{"formula": "CdInO(AsO4)", "sg": "#15", "xc": "r2SCAN", "electron effective mass along b [m_e]": 0.27, "conduction-band effective mass at 4° from the normal to the (001) plane [m_e]": 0.30, "effective mass of electrons at an angle of 4° to the crystallographic a axis [m_e]": 0.33}
{"formula": "filled skutterudite CeRu4Sb12", "xc": "r2SCANh", "formation energy [eV per atom]": -0.47}
{"formula": "C9H16ClCuNO8", "sg": "#2", "xc": "r2SCAN+rVV10", "C24 [GPa]": -4.3, "C25 [GPa]": -0.6, "C26 [GPa]": -0.6, "C34 [GPa]": -2.3, "C35 [GPa]": 1.1, "C36 [GPa]": 3.3}
{"formula": "L12 Fe3Ni", "sg": "Pm-3m", "case": "(111) surface, 4.0 Å film", "xc": "r2SCAN", "work function Φ [eV]": 4.83}